When TiNi6Zn in P4/mmm is calculated with DFT-r2SCAN, the formation energy is -0.29 eV atom⁻¹.
When Pt4Ca4Si3Ge in R3, #146 is calculated with DFT-PBEsol, the formation energy is -0.95 eV atom⁻¹.
When SrCo3C4O12 in R3, #146 is calculated with r²SCAN+U shifted to the HSE06 gap, the energy at which direct absorption first reaches 1 per micrometre is 4.75 eV, the computed optical absorption onset relative to E_g is 0.08 eV, the energy at which direct absorption first reaches 10 per micrometre is 5.90 eV, the direct absorption coefficient at 589 nm is 0.00 per μm and the limiting efficiency of a 0.5-micrometre-thick solar cell based on the direct absorption spectrum is 0.0 %.
When Zn17DyCa in R3m, #160 is calculated with DFT-r2SCAN, the crystallographic density D_x is 7.37 g/cc, the signed distance to the hull of all other phases (positive above) is 8 meV/atom and the DOS at the Fermi level is 0.23 per eV per atom.
When Li2Ba2SbBi in P-6m2 is calculated with DFT-HSE06, the unit-cell edge length a is 4.949 Å, the lattice constant c is 9.195 Å, the crystallographic density D_x is 5.272 g/cc and the nearest-neighbor distance averaged over all atoms is 3.122 Å.
When TiBrI2 in Ama2, #40 ([010] axis strained uniaxially by +2%) is calculated with vdW-DF-cx (remark: doubtful: the k-mesh, or the interpolation on it, may be too coarse), the DOS within ~0.2 eV of E_F is 1.195 states/eV per atom, the degree of spin polarisation around E_F is 83.65 % and the max. atomic spin moment m_s is 0.453 Bohr magnetons.
When ScY3Ge2C in Immm, #71 is calculated with DFT-r2SCAN (remark: metallic, and in good metals electrons carry most of the heat), the B/G is 1.37, the longitudinal wave velocity is 5.82 km/s, the shear wave velocity is 3.54 km/s, the average sound velocity is 3.91 km/s, the Debye temperature is 413 K and the minimum lattice thermal conductivity κ_min is 0.91 W/(m·K).
When Y4LaS5 in Immm, #71 is calculated with DFT-r2SCAN, the incompressibility is 96 GPa.
When CaNi4P3 in P4/mmm is calculated with DFT-r2SCAN, the modulus of the nickel nuclear quadrupole coupling e²Qq/h is 10.1 MHz and the highest zero-field quadrupole resonance frequency of the Ni nuclei is 5.60 MHz.
When MgFeAlO4 in P4122 is calculated with r²SCAN+U, the E above hull is 26 meV/atom and the crystallographic density D_x is 4.01 g/cc.
We ran HSE06 + spin-orbit coupling on an InxGa1−xP (x = 0.75)/In0.5Al0.1875Ga0.3125As heterostructure (substrate: InP(001)) and found that its conduction band step from the first layer to the second layer is -0.155 eV, its valence band step from the second layer to the first layer is -0.252 eV, its computed E_g(first layer) is 1.337 eV and its computed E_g(second layer) is 0.931 eV.
We ran DFT-r2SCAN on the (100) surface of Zn4B6O12Te in I-43m (ending in half a plane of B over 2 Zn) and found that its height of occupied surface states above the valence-band maximum (VBM) is 1.05 eV, its depth of empty surface states below the conduction band minimum is 0.21 eV and its mean in-plane tensile surface stress is -1.6 N/m.
We ran HISS on Ti2Zr2GeSi in P4mm, #99 (+1% isotropic strain within the (001) plane) and found that its min. optical phonon freq. at Γ (imag. as negative) is 134.5 cm-1.
We ran r²SCAN+rVV10 on the cubic Ir(110)/hexagonal Ti(10-11) interface and found that its work of separation is 6.77 J/m², its shortest film–substrate distance is 2.39 Å and its V_CPD is 0.983 eV.
We ran DFT-r2SCAN on In3Hg4Li4 in P2/m, #10 and found that its CIE 1976 lightness is 89, its CIE 1976 a* coordinate is 0.00, its CIELAB b* is 0.00 and its C* (CIELAB color) is 0.00.
When Hf2Zn3Al in P63/mmc is calculated with DFT-r2SCAN, the hafnium 5d density of states at the Fermi energy per eV per hafnium atom is 1.03, the zinc 3d density of states at the Fermi energy per eV per zinc atom is 0.019 and the aluminum 3p density of states at the Fermi energy per eV per aluminum atom is 0.26.
We ran SCAN+rVV10 on rhombohedral double perovskite BiBa2SbO6 (in the Sr2BiSbO6 lattice) and found that its computed E_g (direct) is 3.387 eV.
We ran DFT-r2SCAN on Al5Cu5La2 in Pmmm, #47 and found that its number of 3p electrons per aluminum atom in filled states is 2.5 and its occupied Al 3p band center relative to the Fermi level is -3.18 eV.
When Re3MoCN in P3m1, #156 is calculated with r²SCAN, with independent particles, the k_film(365 nm) is 2.94 and the refractive index n of the film at 365 nm is 4.24.
We ran rVV10 on Nb2MnS4Se2 in P3m1, #156 (NM calculation) and found that its volume is 20.3 Å³ per atom.
When AgCu4 in P4/nmm, #129 is calculated with DFT-r2SCAN, the electronic DOS at the Fermi energy is 0.28 per eV per atom.
When FeNb4Sc3C8 in R-3m, #166 (double counting: fixed, bands: r2scan, kelvin: 600) is calculated with r²SCAN+DMFT at 600 K with a fixed double counting, the percentage of magnetic-ion-derived states at the poorer edge of the DMFT gap E_g, reported as 0 if E_g is zero or set by a wide band is 0.00 %.
We ran DFT-r2SCAN on La2Pd3PtZn4 in P-4m2 and found that its Pd–Zn nearest-neighbor distance is 2.51 Å, its Pt–Zn nearest-neighbor distance is 2.53 Å and its La–Zn nearest-neighbor distance is 3.26 Å.
We ran DFT-r2SCAN on Tl4GeS4 in Cc, #9 and found that its r2SCAN electronic dielectric constant is 7.70.
When Ni2Mg3Gd2 in Cmmm, #65 is calculated with DFT-r2SCAN, the average partial charge on gadolinium by Bader partitioning is 1.24 e, the average partial charge on magnesium by Bader partitioning is 0.16 e and the average partial charge on nickel by Bader partitioning is -1.49 e.
When germanium on the niobium site (GeNb) in B-diniobium pentoxide (1 of 8 replaced) is calculated with DFT-r2SCAN, the total spin magnetic moment of the cell is 1 Bohr magnetons and the max. atomic spin moment m_s is 0.748 Bohr magnetons.
When Ra3Cm2MoO9 in P-3m1, #164 is calculated with DFT-r2SCAN, the ab-plane hole mass is 5.9 m0 and the hole effective mass along [001] is 5.6 m0.
When magnesium pyrovanadate (Mg2V2O7) in P-1, #2 (calculated at 300 K) is calculated with DFT-r2SCAN, the lattice thermal conductivity κ_L in the a direction is 2.6 W/(m·K), the b-axis lattice thermal conductivity is 2.6 W/(m·K) and the κ_L along c is 2.2 W/(m·K).
We ran DFT-HSE06 on LiLaO2 in R-3m and found that its formation energy is -2.74 eV atom⁻¹.
We ran DFT-HSE06 on a sulfur vacancy defect adjacent to chlorine on the sulfur site (VS–ClS) in cubic zinc monosulfide (remark: the host may rearrange around Cl_S–v_S(-1)) and found that its E_b (energy cost of separating the pair) for Cl_S^• + Vac_S′′ → (Cl_S-Vac_S)′ is 1.15 eV.
When SnWS2Se2 in P-3m1, #164 is calculated with rVV10, the incompressibility is 41 GPa.
When Cmm2 V2MoO8(010) on F-43m GaAs(110) is calculated with r²SCAN+rVV10, the shortest film–substrate distance is 1.82 Å.